DFT results

Formula; Space group; Theory; Critical temperature within the anisotropic Migdal–Eliashberg formalism [K]
Y6Al2N; Fm-3m, no. 225; anisotropic Eliashberg theory in PBEsol; 0.6